{"compound": "orthorhombic Ga4SnS7", "space_group": "Pmn2_1", "method": "derived from G₀W₀@HSE06", "widening of HSE06's gap by G0W0 [eV]": 0.71}
{"compound": "tetragonal aluminum sulfide (Al2S3)", "space_group": "I-42d", "system": "start: HSE06", "method": "derived from G₀W₀@HSE06", "widening of HSE06's gap by G0W0 [eV]": 1.96}